Task: estimate the r2SCAN+rVV10 with HSE06 band edges result for nitrogen at the sulfur position (N_S) in CdAg₂SiSe₃S (space group Cm, No. 8) (in the growth that favours it most).
Answer: formation energy with Fermi level in mid gap 2.52 eV

Q: What does r2SCAN with HSE06 band edges give for the oxygen self-interstitial (Oᵢ) in WBi₂O₆ (space group Pca2₁, No. 29) (in the growth that favours it most)?
A: The formation energy with Fermi level in mid gap is 2.74 eV.

Q: What does r2SCAN with HSE06 band edges give for magnesium at the terbium position (Mg_Tb) in Ti₂Tb₂O₅S₂ (space group I4/mmm, No. 139) (in the growth that favours it most) (remark: further charges may be stable)?
A: The formation energy with Fermi level in mid gap is 1.29 eV.

Task: estimate the r2SCAN with HSE06 band edges result for Na vacancy in NaPO3 (space group P-1) (site 2i at 0.06 0.25 0.28, in the growth that favours it most) (remark: further charges may be stable).
Answer: formation energy with Fermi level in mid gap -0.36 eV